According to DFT-r2SCAN, RbLiY₂O₄ in No. 63 has an effective mass of holes in the c direction of 2.2 m0, a mh* (∥ a) of 5.7 m0 and a hole eff. mass (b direction) of 17 m0. At the DFT-r2SCAN level, TaP₂O₇ in No. 4 shows a hole eff. mass (b direction) of 6.2 m0, a hole effective mass at 9° from [101] of 8.1 m0 and a hole effective mass at 10° from [101̄] of 16 m0. At the DFT-r2SCAN level, BaMn₂PN in No. 63 shows an effective mass of holes in the c direction of 1.2 m0, a mh* (∥ a) of 1.2 m0 and a hole eff. mass (b direction) of 2.7 m0. According to r2SCAN+rVV10, Tl3I2Cl in C2/c has a hole eff. mass (b direction) of 0.47 m0, a mh* (8° from c*) of 0.50 m0 and a mh* (8° from a) of 0.65 m0. According to r2SCAN+rVV10, C₁₈H₁₄Te in No. 15 has an effective mass of holes in the c direction of 1.7 m0 and a hole eff. mass (b direction) of 2.7 m0. According to r2SCAN+rVV10, LaAcIn₂Se₄ in No. 10 has an effective hole mass along the ab-plane normal of 0.20 m0, a hole eff. mass (b direction) of 0.40 m0 and a mh* (∥ a) of 0.42 m0. At the r2SCAN+rVV10 level, CsRb₂CuO₂ in No. 139 shows a m* of holes parallel to the (001) plane of 8.1 m0 and an effective mass of holes in the c direction of 3.0 m0. According to r2SCAN+rVV10, Rb₃HClF in No. 11 has a hole eff. mass (b direction) of 3.3 m0 and a mh* (∥ a) of 9.6 m0.